Computed values

Crystal	Symmetry	Functional	ΔE_hull [meV/atom]	Crystal binding energy relative to isolated atoms [eV per atom]	ρ [g cm⁻³]
NaAg3F4	Pmmn	r2SCAN meta-GGA	79	3.18	5.47